r2SCAN predicts that Hf1 W8 (space group No. 139) has a total spin moment per formula unit of 0.00 μB.

r2SCAN predicts that Co4Ni3Ir (space group P2/m) (remark: another spin order may be lower) has a total spin moment per formula unit of 10.21 μB.

r2SCAN predicts that Rb2 Te4 Zn3 (space group No. 72) has a total spin moment per formula unit of 0.00 μB.

r2SCAN predicts that Al2 Li1 O6 Sb1 (space group No. 146) has a total spin moment per formula unit of 0.00 μB.